Calculated properties

crystal	symmetry	method	result
LaTiAsO6	P312	r²SCAN	cell volume 113.9 Å³; number of atoms in the cell 9
In4SnS4	Pa-3, No. 205	HSEsol	cell volume 1896 Å³; number of formula units Z 8
Zr5Al3	P6_3/mcm, No. 193	r²SCAN	cell volume (Z = 2) 333.6 Å³
SnGe2Si5	R3m, No. 160	PBEsol	cell volume (hexagonal axes, 24 atoms) 534.9 Å³
CePt2Be2	P-3m1	PBE	cell volume 88.50 Å³; number of atoms in the cell 5
HfSn2GeO8	P2/m, No. 10	MACE-MPA-0 (machine-learned potential)	cell volume 142.8 Å³; number of formula units Z 1
Cu2PtNiAl4	P4/mmm, No. 123	MACE-MPA-0 (machine-learned potential)	cell volume 105.4 Å³; number of formula units Z 1
CCl4	Fdd2, No. 43	PET-MAD-S 1.6+D3(BJ) (machine-learned potential)	cell volume 1056 Å³; number of formula units Z 8
Cd2FeGeO5	P4/nmm	PBE+U	cell volume (Z = 2) 243.7 Å³
Sr3Ca	Pm-3m, No. 221	PBEsol	cell volume (4 atoms) 195.7 Å³
Pb2SeTe	Pmc21	PBEsol	cell volume (8 atoms) 255.8 Å³
Zr5AgSb3	P63/mcm	r²SCAN	cell volume (Z = 2) 386.1 Å³
zinc-blende CuI	-	PBE+D3	cell volume 212.9 Å³; number of atoms in the cell 8; volume per atom 26.61 Å³
LiNdPb6	Fm-3m, No. 225	r²SCAN	cell volume (32 atoms) 924.8 Å³
Cs2HgCl4	Pnma, No. 62	revTPSS	cell volume 1087 Å³; number of formula units Z 4
L12 ScIn3	-	r2SCAN+rVV10	cell volume 89.12 Å³; number of formula units Z 1